| compound | symmetry | method | electrons per atom (filled shells, As 4s) | band centre from the Fermi level (filled shells, As 4s) [eV] | electrons per atom (filled shells, As 4p) | band centre from the Fermi level (filled shells, As 4p) [eV] |
|---|---|---|---|---|---|---|
| WGeAs | C2/m | r2SCAN | 1.6 | -11.46 | 3.3 | -4.00 |